Simulation summary

DFT (r2SCAN) predicts that TiRuOsGe in F-43m has a DOS at EF with SOC of 0.004 per eV per atom.
DFT (r2SCAN) predicts that HfTi2NiPd3As4 in Pm has a DOS at EF with SOC of 0.15 per eV per atom.